Computed values

Calculations on monoclinic BiAl(BO₃)₂ [C2, No. 5] with r2SCAN yield a Bi-projected mean phonon frequency of 108 cm^-1, an Al-projected mean phonon frequency of 485 cm^-1, a B-projected mean phonon frequency of 903 cm^-1 and an O-projected mean phonon frequency of 502 cm^-1. Calculations on AuGaS2 [Cc] with r2SCAN yield an Au-projected mean phonon frequency of 74 cm^-1, a Ga-projected mean phonon frequency of 173 cm^-1 and a S-projected mean phonon frequency of 274 cm^-1.